First-principles data

## magnesium tetrachloroaluminate in C2/c
r2SCAN + SOC results
hole-band spin splitting: 0.00 meV
linear-in-k valence-band spin-splitting parameter: 0.00 eV Å
conduction band spin-splitting energy: 0.00 meV
spin-splitting coefficient αCB: 0.00 eV Å

## InIBr2 in P-1
r2SCAN + SOC results
hole-band spin splitting: 0.00 meV
linear-in-k valence-band spin-splitting parameter: 0.00 eV Å
conduction band spin-splitting energy: 0.00 meV
spin-splitting coefficient αCB: 0.00 eV Å

## Na2CuAuF8 in P-1
r2SCAN + SOC results
hole-band spin splitting: 0.00 meV
linear-in-k valence-band spin-splitting parameter: 0.00 eV Å
conduction band spin-splitting energy: 0.00 meV
spin-splitting coefficient αCB: 0.00 eV Å

## Ca2Al3O6F in P-1
r2SCAN + SOC results
hole-band spin splitting: 0.00 meV
linear-in-k valence-band spin-splitting parameter: 0.00 eV Å
conduction band spin-splitting energy: 0.00 meV
spin-splitting coefficient αCB: 0.00 eV Å

## potassium hexafluorophosphate in R-3
r2SCAN + SOC results
hole-band spin splitting: 0.00 meV
linear-in-k valence-band spin-splitting parameter: 0.00 eV Å
conduction band spin-splitting energy: 0.00 meV
spin-splitting coefficient αCB: 0.00 eV Å

## MgB2O4 in C2/c
r2SCAN + SOC results
hole-band spin splitting: 0.00 meV
linear-in-k valence-band spin-splitting parameter: 0.00 eV Å
conduction band spin-splitting energy: 0.00 meV
spin-splitting coefficient αCB: 0.00 eV Å

## CaBiTaO5 in Pbca
r2SCAN + SOC results
hole-band spin splitting: 0.00 meV
linear-in-k valence-band spin-splitting parameter: 0.00 eV Å
conduction band spin-splitting energy: 0.00 meV
spin-splitting coefficient αCB: 0.00 eV Å

## K2Sn(SO4)2 in R-3m
r2SCAN + SOC results
hole-band spin splitting: 0.00 meV
linear-in-k valence-band spin-splitting parameter: 0.00 eV Å
conduction band spin-splitting energy: 0.00 meV
spin-splitting coefficient αCB: 0.00 eV Å

## MoB2O6 in C2
r2SCAN + SOC results
hole-band spin splitting: 12 meV
conduction band spin-splitting energy: 0.00 meV

## TlSeO2F in P21/m
r2SCAN + SOC results
hole-band spin splitting: 0.00 meV
linear-in-k valence-band spin-splitting parameter: 0.00 eV Å
conduction band spin-splitting energy: 0.00 meV
spin-splitting coefficient αCB: 0.00 eV Å

## SbP5O15 in P21/m
r2SCAN + SOC results
hole-band spin splitting: 0.00 meV
linear-in-k valence-band spin-splitting parameter: 0.00 eV Å
conduction band spin-splitting energy: 0.00 meV
spin-splitting coefficient αCB: 0.00 eV Å

## C6H8N2O4 in P21/c
r2SCAN + SOC results
hole-band spin splitting: 0.00 meV
linear-in-k valence-band spin-splitting parameter: 0.00 eV Å
conduction band spin-splitting energy: 0.00 meV
spin-splitting coefficient αCB: 0.00 eV Å

## silver tantalate in R3c
r2SCAN + SOC results
hole-band spin splitting: 10 meV
conduction band spin-splitting energy: 0.00 meV
spin-splitting coefficient αCB: 0.15 eV Å

## Ac2TcO5 in I4/m
r2SCAN + SOC results
hole-band spin splitting: 0.00 meV
linear-in-k valence-band spin-splitting parameter: 0.00 eV Å
conduction band spin-splitting energy: 0.00 meV
spin-splitting coefficient αCB: 0.00 eV Å

## Pb2Bi2S5 in P-3m1
r2SCAN + SOC results
hole-band spin splitting: 0.00 meV
linear-in-k valence-band spin-splitting parameter: 0.00 eV Å
conduction band spin-splitting energy: 0.00 meV
spin-splitting coefficient αCB: 0.00 eV Å

## Hg3(SO4)2(OH)2·H2O in C2/c
r2SCAN + SOC results
hole-band spin splitting: 0.00 meV
linear-in-k valence-band spin-splitting parameter: 0.00 eV Å
conduction band spin-splitting energy: 0.00 meV
spin-splitting coefficient αCB: 0.00 eV Å